{"compound": "C14H13Ag2NO5P2", "space_group": "P-1", "method": "r²SCAN+rVV10", "calculated minimum vertical gap between the valence and conduction bands [eV]": 2.92}
{"compound": "palladium copper antimonide Pd12Cu6Sb", "space_group": "R-3", "method": "DFT (r2SCAN)", "density of states at the Fermi energy including spin-orbit interaction [per eV per atom]": 0.59}
{"compound": "PbGa2Se2S2", "space_group": "Cccm", "method": "r²SCAN with spin–orbit coupling", "hole-band spin splitting [meV]": 0.00, "linear-in-k valence-band spin-splitting parameter [eV Å]": 0.00, "conduction band spin-splitting energy [meV]": 0.00, "coefficient α of the linear-in-k spin splitting in the conduction band [eV Å]": 0.00}
{"compound": "hafnium titanium phosphide HfTi3P5", "space_group": "Cm", "method": "DFT (PBEsol)", "calculated band gap [eV]": 0.00}
{"compound": "Ag2HgSiTe2Se2", "space_group": "C2", "system": "holes", "method": "r²SCAN with spin–orbit coupling", "remark": "The undoped crystal's own electrons and holes change the coefficient by 10 μV/K or more up to 10¹⁸ per cm³ at 600 K and up to 10¹⁹ at 900 K, and the second set's often at heavier doping and lower temperature too. Those values, of which some even have their sign reversed, hang on the gap, and on giving electrons and holes the same relaxation time. r2SCAN usually makes a gap too narrow. HSE06 gives these bands a gap of 0.88 eV", "thermopower S with 1e+18 carriers/cm³ at 900 K [μV/K]": -150, "thermopower S with 1e+19 carriers/cm³ at 900 K [μV/K]": 343, "thermopower S with 1e+20 carriers/cm³ at 900 K [μV/K]": 316, "thermopower S with 1e+21 carriers/cm³ at 900 K [μV/K]": 143}
{"compound": "europium nickel phosphide EuNi5P3", "space_group": "Cmcm", "system": "151Eu Mössbauer spectrum", "method": "DFT (r2SCAN)", "Eu isomer shift relative to EuF3 [mm/s]": -8.9, "Eu Mössbauer quadrupole coupling constant e²qQ [mm/s]": 3.01, "electric field gradient V_zz at Eu [×10²¹ V/m²]": 2.40, "europium electric field gradient (EFG) asymmetry parameter": 0.03}
{"compound": "zirconium platinum silicide Zr2Pt5Si3", "space_group": "Cmc21", "method": "DFT (r2SCAN)", "density of states at the Fermi energy including spin-orbit interaction [per eV per atom]": 0.35, "cohesive energy E_c including the spin-orbit interaction [eV per atom]": 6.07}
{"compound": "VPd5", "space_group": "Cmmm", "method": "DFT (r2SCAN)", "average QTAIM charge of V [e]": 1.31, "average QTAIM charge of Pd [e]": -0.26}
{"compound": "Y-Cu-Ga compound Y2Cu3Ga6", "space_group": "P-62m", "method": "DFT (r2SCAN)", "4p orbital population per Ga atom (occupied states)": 2.3, "band center ε_4p − E_F of occupied Ga states [eV]": -3.28}
{"compound": "Mg4Ta2Pd3Pt3", "space_group": "P4/mmm", "method": "optPBE-vdW", "B_0 [GPa]": 132}
{"compound": "Ba2BiPtO6", "space_group": "Fm-3m", "method": "DFT (r2SCAN)", "5p orbital population per Ba atom (occupied states)": 5.9, "band center ε_5p − E_F of occupied Ba states [eV]": -11.44, "6s orbital population per Bi atom (occupied states)": 1.4, "band center ε_6s − E_F of occupied Bi states [eV]": -8.22, "6p orbital population per Bi atom (occupied states)": 1.2, "band center ε_6p − E_F of occupied Bi states [eV]": -5.02}
{"compound": "Ca-Ni-Pt compound Ca2NiPt2", "space_group": "Immm", "method": "DFT (r2SCAN)", "electron–phonon mass-enhancement parameter λ": 0.17, "proportion of the total e-ph coupling strength λ carried by the three lowest-lying branches [%]": 39, "superconducting critical temperature T_c [K]": 0.00, "anisotropic T_c [K]": 0.00, "electronic heat capacity coefficient renormalised by electron-phonon coupling [mJ/(K² mol of formula units)]": 5.6, "N(E_F) for both spins [per eV per atom]": 0.41}